Task: estimate the r2SCAN+rVV10 result for intermetallic ScCuIn$_2$ in Cmcm.
Answer: net moment per formula unit 0.00 μB

Task: estimate the r2SCAN+rVV10 result for Rb$_2$TeI$_2$Br$_4$ in I4/m.
Answer: net moment per formula unit 0.00 μB

Task: estimate the vdW-DF-C09 result for intermetallic NiFe in R$\bar{3}$m.
Answer: M$_{tot}$ 3.22 μB per formula unit

Q: What does DFT-r2SCAN give for IrGe$_3$ (iridium germanide) in Im$\bar{3}$?
A: The total magnetic moment per formula unit is 0.00 μB.

Task: estimate the r2SCAN+rVV10 result for RbKPtC2 in P21/m.
Answer: M$_{tot}$ 0.00 μB per formula unit

Q: What does r2SCAN+rVV10 give for K$_2$NaCu$_2$Br$_6$ (potassium sodium copper bromide) in C2/m?
A: The total spin moment is 1.00 μB/formula unit.

Task: estimate the r2SCAN+rVV10 result for Fe8Co2SnSi in I4/mmm (remark: another spin order may be lower).
Answer: M$_{tot}$ 23.94 μB per formula unit

Task: estimate the DFT-r2SCAN result for Ba3La2Sb4 in P212121.
Answer: magnetic moment 0.00 μB per formula unit